Calculations on MgCN2 [#122] (temperature: 300 K) with r2SCAN yield a third-order anharmonic force in classically sampled thermal configurations as a percent of the harmonic force of 16. Calculations on W7Ti [#229] (temperature: 600 K) with r2SCAN yield a third-order anharmonic force in classically sampled thermal configurations as a percent of the harmonic force of 10 and a 100 × τ_4ph⁻¹/τ_total⁻¹ for heat-carrying modes of 10. Calculations on CoNiMgF6 [#163] (temperature: 600 K) with r2SCAN+U yield a third-order anharmonic force in classically sampled thermal configurations as a percent of the harmonic force of 27, a 100 × τ_4ph⁻¹/τ_total⁻¹ for heat-carrying modes of 10 and a 100 × κC/(κP + κC) of 18. With r2SCAN, we obtain for CaGeP2O8 [#15] (temperature: 600 K) a third-order anharmonic force in classically sampled thermal configurations as a percent of the harmonic force of 18, a 100 × τ_4ph⁻¹/τ_total⁻¹ for heat-carrying modes of 18 and a 100 × κC/(κP + κC) of 28. With r2SCAN, we obtain for Al2Sr3P4 [#15] (temperature: 600 K) a third-order anharmonic force in classically sampled thermal configurations as a percent of the harmonic force of 26, a 100 × τ_4ph⁻¹/τ_total⁻¹ for heat-carrying modes of 13 and a 100 × κC/(κP + κC) of 18. With r2SCAN, we obtain for tetragonal TaO5P (temperature: 600 K) a third-order anharmonic force in classically sampled thermal configurations as a percent of the harmonic force of 17, a 100 × τ_4ph⁻¹/τ_total⁻¹ for heat-carrying modes of 20 and a 100 × κC/(κP + κC) of 7. Calculations on KMgH3 [Pm-3m] (at 300 K) with r2SCAN yield a third-order anharmonic force in classically sampled thermal configurations as a percent of the harmonic force of 18, a 100 × τ_4ph⁻¹/τ_total⁻¹ for heat-carrying modes of 6 and a 100 × κC/(κP + κC) of 2. Calculations on PtBaGeO6 [#149] (temperature: 300 K) with r2SCAN yield a third-order anharmonic force in classically sampled thermal configurations as a percent of the harmonic force of 15, a 100 × τ_4ph⁻¹/τ_total⁻¹ for heat-carrying modes of 7 and a 100 × κC/(κP + κC) of 3. With r2SCAN+rVV10, we obtain for BiSb3Te6 [#160] (temperature: 300 K) a third-order anharmonic force in classically sampled thermal configurations as a percent of the harmonic force of 21, a 100 × τ_4ph⁻¹/τ_total⁻¹ for heat-carrying modes of 9 and a 100 × κC/(κP + κC) of 16. Calculations on Ti2Ag [I4/mmm] (at 300 K) with r2SCAN yield a third-order anharmonic force in classically sampled thermal configurations as a percent of the harmonic force of 14, a 100 × τ_4ph⁻¹/τ_total⁻¹ for heat-carrying modes of 9 and a 100 × κC/(κP + κC) of 1. With r2SCAN, we obtain for CrSiAsO [Pmc21] (at 300 K) a third-order anharmonic force in classically sampled thermal configurations as a percent of the harmonic force of 18, a 100 × τ_4ph⁻¹/τ_total⁻¹ for heat-carrying modes of 8 and a 100 × κC/(κP + κC) of 11. Calculations on K2Zn3Se4O12 [#15] (temperature: 300 K) with r2SCAN yield a third-order anharmonic force in classically sampled thermal configurations as a percent of the harmonic force of 17, a 100 × τ_4ph⁻¹/τ_total⁻¹ for heat-carrying modes of 25 and a 100 × κC/(κP + κC) of 51. With r2SCAN+U, we obtain for Mn4Nb2O9 [P-3c1] (at 300 K) a third-order anharmonic force in classically sampled thermal configurations as a percent of the harmonic force of 17, a 100 × τ_4ph⁻¹/τ_total⁻¹ for heat-carrying modes of 8 and a 100 × κC/(κP + κC) of 17. With r2SCAN+rVV10, we obtain for CrP2S7 [#5] (temperature: 300 K) a third-order anharmonic force in classically sampled thermal configurations as a percent of the harmonic force of 18, a 100 × τ_4ph⁻¹/τ_total⁻¹ for heat-carrying modes of 34 and a 100 × κC/(κP + κC) of 19. Calculations on BaSeO3 [#11] (temperature: 300 K) with r2SCAN yield a third-order anharmonic force in classically sampled thermal configurations as a percent of the harmonic force of 17, a 100 × τ_4ph⁻¹/τ_total⁻¹ for heat-carrying modes of 18 and a 100 × κC/(κP + κC) of 9. Calculations on Pd2Y2O7 [#227] (temperature: 300 K) with r2SCAN yield a third-order anharmonic force in classically sampled thermal configurations as a percent of the harmonic force of 13, a 100 × τ_4ph⁻¹/τ_total⁻¹ for heat-carrying modes of 4 and a 100 × κC/(κP + κC) of 3. Calculations on SnF4 [#88] (temperature: 600 K) with r2SCAN yield a third-order anharmonic force in classically sampled thermal configurations as a percent of the harmonic force of 21, a 100 × τ_4ph⁻¹/τ_total⁻¹ for heat-carrying modes of 13 and a 100 × κC/(κP + κC) of 25. With r2SCAN, we obtain for Gd2GeO5 [#15] (temperature: 300 K) a third-order anharmonic force in classically sampled thermal configurations as a percent of the harmonic force of 15, a 100 × τ_4ph⁻¹/τ_total⁻¹ for heat-carrying modes of 11 and a 100 × κC/(κP + κC) of 16. With r2SCAN+rVV10, we obtain for GdOBr [#129] (temperature: 600 K) a third-order anharmonic force in classically sampled thermal configurations as a percent of the harmonic force of 20, a 100 × τ_4ph⁻¹/τ_total⁻¹ for heat-carrying modes of 16 and a 100 × κC/(κP + κC) of 5. Calculations on Co3Fe2Ge [#164] (temperature: 300 K) with r2SCAN yield a third-order anharmonic force in classically sampled thermal configurations as a percent of the harmonic force of 13, a 100 × τ_4ph⁻¹/τ_total⁻¹ for heat-carrying modes of 16 and a 100 × κC/(κP + κC) of 1. Calculations on Sr7ZrB6O18 [#148] (temperature: 300 K) with r2SCAN yield a third-order anharmonic force in classically sampled thermal configurations as a percent of the harmonic force of 14, a 100 × τ_4ph⁻¹/τ_total⁻¹ for heat-carrying modes of 22 and a 100 × κC/(κP + κC) of 42. With r2SCAN+rVV10, we obtain for In2ZnTe2Se2 [#1] (temperature: 300 K) a third-order anharmonic force in classically sampled thermal configurations as a percent of the harmonic force of 20, a 100 × τ_4ph⁻¹/τ_total⁻¹ for heat-carrying modes of 9 and a 100 × κC/(κP + κC) of 1. Calculations on MoYO3 [#62] (temperature: 300 K) with r2SCAN+U yield a third-order anharmonic force in classically sampled thermal configurations as a percent of the harmonic force of 15, a 100 × τ_4ph⁻¹/τ_total⁻¹ for heat-carrying modes of 28 and a 100 × κC/(κP + κC) of 31. Calculations on BiYO3 [#62] (temperature: 300 K) with r2SCAN yield a third-order anharmonic force in classically sampled thermal configurations as a percent of the harmonic force of 17, a 100 × τ_4ph⁻¹/τ_total⁻¹ for heat-carrying modes of 9 and a 100 × κC/(κP + κC) of 7. Calculations on Sn2BeMgAs4 [#82] (temperature: 600 K) with r2SCAN+rVV10 yield a third-order anharmonic force in classically sampled thermal configurations as a percent of the harmonic force of 25, a 100 × τ_4ph⁻¹/τ_total⁻¹ for heat-carrying modes of 17 and a 100 × κC/(κP + κC) of 1. With r2SCAN+U, we obtain for ZnNi4O5 [Immm] (at 600 K) a third-order anharmonic force in classically sampled thermal configurations as a percent of the harmonic force of 25, a 100 × τ_4ph⁻¹/τ_total⁻¹ for heat-carrying modes of 16 and a 100 × κC/(κP + κC) of 8. Calculations on SrRh2P4O14 [#2] (temperature: 300 K) with r2SCAN yield a third-order anharmonic force in classically sampled thermal configurations as a percent of the harmonic force of 13, a 100 × τ_4ph⁻¹/τ_total⁻¹ for heat-carrying modes of 18 and a 100 × κC/(κP + κC) of 12. With r2SCAN+rVV10, we obtain for Ta2Te3 [#12] (temperature: 300 K) a third-order anharmonic force in classically sampled thermal configurations as a percent of the harmonic force of 16, a 100 × τ_4ph⁻¹/τ_total⁻¹ for heat-carrying modes of 3 and a 100 × κC/(κP + κC) of 1. Calculations on MgSb2Se4 [#12] (temperature: 300 K) with r2SCAN+rVV10 yield a third-order anharmonic force in classically sampled thermal configurations as a percent of the harmonic force of 19, a 100 × τ_4ph⁻¹/τ_total⁻¹ for heat-carrying modes of 6 and a 100 × κC/(κP + κC) of 6. With r2SCAN+rVV10, we obtain for ScLuRb2S4 [#164] (temperature: 600 K) a third-order anharmonic force in classically sampled thermal configurations as a percent of the harmonic force of 27, a 100 × τ_4ph⁻¹/τ_total⁻¹ for heat-carrying modes of 14 and a 100 × κC/(κP + κC) of 7. With r2SCAN, we obtain for RbCrSe2 [R3m] (at 300 K) a third-order anharmonic force in classically sampled thermal configurations as a percent of the harmonic force of 17, a 100 × τ_4ph⁻¹/τ_total⁻¹ for heat-carrying modes of 9 and a 100 × κC/(κP + κC) of 1. Calculations on Zn4MnSe5 [R3m] (at 300 K) with r2SCAN yield a third-order anharmonic force in classically sampled thermal configurations as a percent of the harmonic force of 22, a 100 × τ_4ph⁻¹/τ_total⁻¹ for heat-carrying modes of 18 and a 100 × κC/(κP + κC) of 2.